Calculated properties

BaBi2O6 (space group P-31m, #162), bands: hse06, direction: fastest, kelvin: 300, field: 100, length: 50, deformation: 0.5; ensemble Monte Carlo (on r2SCAN's valleys corrected by HSE06, with an input set by hand) (remark: with an input chosen by hand); maximum electron drift velocity 1.67 10⁷ cm/s; field strength at which the electron drift velocity rises to 90% of its maximum 380 kV/cm; electron drift velocity vd at E = 100 kV/cm 0.67 10⁷ cm/s; mean electron energy ⟨E⟩ (F = 100 kV/cm) 0.052 eV; transient electron drift velocity averaged over the initial 50 nm at 100 kV/cm 0.64 10⁷ cm/s; electron drift mobility in the field direction from Monte Carlo simulation 84 cm²/Vs
Cu2Si3B2S10 (space group C222, #21), bands: hse06, direction: fastest, kelvin: 300, field: 20, length: 50; ensemble Monte Carlo (on r2SCAN's valleys corrected by HSE06); maximum electron drift velocity 0.71 10⁷ cm/s; field strength at which the electron drift velocity rises to 90% of its maximum 78 kV/cm; percentage fall in electron velocity from its maximum on doubling the field 10 %; electron drift velocity vd at E = 20 kV/cm 0.29 10⁷ cm/s; mean electron energy ⟨E⟩ (F = 20 kV/cm) 0.051 eV; transient electron drift velocity averaged over the initial 50 nm at 20 kV/cm 0.27 10⁷ cm/s